amorphous Si61La34Al5 oxynitride with 19% N was studied in r²SCAN+rVV10 (remark: a learned potential made the glass), where its high-frequency dielectric constant ε_∞ equals 3.36 and its static dielectric constant equals 12.9.